DFT results

ZnCrTiSe<sub>3</sub>S in Cmcm
functional: r2SCAN+rVV10
unit cell volume: 2262 Å³
number of atoms in the cell: 112
volume per atom: 20.20 Å³

Zr2Ir3Ni3 in Pmmm
functional: PBEsol
unit cell volume: 112.6 Å³
number of atoms in the cell: 8
volume per atom: 14.07 Å³

InAg2Dy in Fm-3m, cubic
functional: rMS-RPBEl
unit cell volume (Z = 4): 341.9 Å³
volume per atom: 21.37 Å³

CoIrGe<sub>2</sub>Si<sub>2</sub> in R-3m
functional: SevenNet-l3i5 (machine-learned potential)
conventional cell volume (hexagonal axes): 271.6 Å³
number of atoms in the cell: 18